r²SCAN run on RuPdPt₁₄ [P4/mmm, No. 123] finished: unit cell volume = 242.9 Å³, number of atoms in the cell = 16
r2SCAN+rVV10 run on Tl₂CaThTe₄ [P2/m, No. 10] finished: conventional cell volume (8 atoms) = 286.6 Å³